First-principles data

| Formula | Symmetry | System | Functional | Result |
|---|---|---|---|---|
| La3ZnAlS7 | P63 | Si on Al's site | r2SCAN with HSE06 band edges | unpaired electron number in the q = +1 state 0.00; unpaired electron number in the q = 0 state 1; unpaired electron number in the q = -1 state 0.00 |
| tetragonal Y2AgO4 | I4/mmm | - | r²SCAN | real part of the dielectric function at 633 nm 1.2; imaginary part of the dielectric function at 633 nm 0.27 |
| monoclinic Cs2CuPuI6 | C2/m | - | r2SCAN+rVV10 | E(VB) − E(VB−1) in the spin channel of the valence-band maximum 0.07 eV |
| triclinic Cu3Ag | P-1 | - | r²SCAN | ρλ along the worst axis 8.66 ×10⁻¹⁶ Ω m² |